{"compound": "La2AcNpO8", "space_group": "P21/m", "method": "DFT (r2SCAN)", "conventional cell volume (24 atoms) [Å³]": 404.6, "volume per atom [Å³]": 16.86}
{"compound": "CaTiPt2Ge", "space_group": "I-4m2", "method": "hybrid DFT (HSE06)", "volume of the conventional unit cell (Z = 2) [Å³]": 189.4, "volume per atom [Å³]": 18.94}
{"compound": "O6 Pd2 Zr1", "space_group": "P3̄1m", "method": "DFT (PBEsol)", "cell volume [Å³]": 101.2, "number of formula units Z": 1, "volume per atom [Å³]": 11.25}
{"compound": "Fe1 P1", "space_group": "Cmcm", "method": "DFT (PBEsol)", "conventional cell volume (Z = 4) [Å³]": 85.86}
{"compound": "Ta1 W3", "space_group": "Fm3̄m", "method": "DFT (r2SCAN)", "cell volume [Å³]": 260.8, "number of atoms in the cell": 16}
{"compound": "Ge23 Mn1 N24 V72", "space_group": "Fmm2", "method": "DFT (PBEsol)", "unit cell volume (480 atoms) [Å³]": 5525, "volume per atom [Å³]": 11.51}
{"compound": "Cu3 Ni1", "space_group": "Fm3̄m", "method": "DFT (r2SCAN)", "cell volume (Z = 4) [Å³]": 178.6}
{"compound": "Al6 O12 W1", "space_group": "R3̄", "method": "r²SCAN+D3(BJ)", "volume of the unit cell (hexagonal axes) [Å³]": 511.7, "number of formula units Z": 3}